Formula	Space group	Case	Theory	Remark	Result
Ti2Ge5C7	R3m, #160	(0001) biaxial strain, ε = -2.4%	r²SCAN+D3(BJ)-ATM	-	theoretical smallest direct gap 1.567 eV
Hf2C	Fd-3m	-	r2SCAN	-	avg. Bader vol. (Hf) 17.5 Å^3; avg. Bader vol. (C) 14.3 Å^3
VTiC2	R-3m, #166	-	r2SCAN	metallic, and in good metals electrons carry most of the heat	electronic thermal conductivity from the Wiedemann–Franz law at room temperature 26 W/m-K; B/G ratio 1.35; longitudinal wave velocity 10.4 km/s; shear-wave speed cs 6.35 km/s; mean sound speed 7.01 km/s; Debye characteristic temperature 987 K; minimum lattice thermal conductivity 2.9 W/m-K
RuMg2Sc	Immm, #71	-	r2SCAN	-	position of the reflectivity dip 570 nm; dip reflectance 55 %
Sc2PTe2	-	Cl_Te in a sheet, 4.17% Cl doping	r2SCAN	-	N(E) within ~0.4 eV of EF 0.292 states/eV per atom
Ga2Fe2CaC	P4/mmm, #123	-	r2SCAN	-	average on-site plus induced spin moment μs per Fe 1.8 μ_B
amorphous Hf0.68Al0.2Zr0.12O1.2N0.47	-	-	r²SCAN with HSE06's shift	a learned potential made the glass	theoretical Tauc gap 3.625 eV; n (λ = 633 nm) 2.264
NiBe2Yb2Si2O10	P2_1/c, #14	-	r²SCAN+U shifted to the HSE06 gap	-	refractive index for 589 nm light polarised at an angle of 8° to the a-axis 1.78; refractive index nb at 589 nm 1.81; n (λ = 589 nm, E nearly ⊥ ab) 1.86
AlLu2Si2	Immm, #71	-	PBEsol	-	lowest optical phonon frequency at Γ (imaginary shown as negative) 99.30 1/cm
InAuCl4	I-4, #82	-	HSE06	-	theoretical band-gap energy 2.97 eV
GdVO4(100) with a Cu2GeTe3(101) overlayer	-	-	r²SCAN+rVV10 with HSE06 band edges	this method failed a lab check: a barrier's change between two metals on one substrate; 4f levels left out	Schottky barrier height for electrons 0.567 eV; Schottky barrier height for holes 3.89 eV
Zr3C2P	P63/mmc	-	LDA	-	N(E) within ~0.4 eV of EF 0.303 states/eV per atom